Simulation summary

r2SCAN+rVV10 with HSE06 band edges predicts that Ga on the Hg site (Ga_Hg) in HgGa4As4Se in R3m (Δμ at the growth limit of lowest defect ΔH_f) has a ΔH_f (E_F = E_VBM + E_g/2) of -0.04 eV.
r2SCAN with HSE06 band edges gives Li on Sr's site in Sr(SCN)2 in C2/c (in equilibrium with the phases into which the crystal would decompose) (remark: further charges may be stable) a ΔH_f (E_F = E_VBM + E_g/2) of 0.54 eV.
r2SCAN with HSE06 band edges gives a Zr-for-Tm substitution (Zr_Tm) in TmAcWO6 in P312 (Δμ at the growth limit of lowest defect ΔH_f) (remark: further charges may be stable) a ΔH_f (E_F = E_VBM + E_g/2) of -1.05 eV.
r2SCAN+rVV10 with HSE06 band edges gives a N-for-Se substitution (N_Se) in diantimony triselenide in C2/m (4i site, fractional coordinates 0.12, 0, 0.96, growth regime where this defect forms most readily) a ΔH_f (E_F = E_VBM + E_g/2) of 2.46 eV.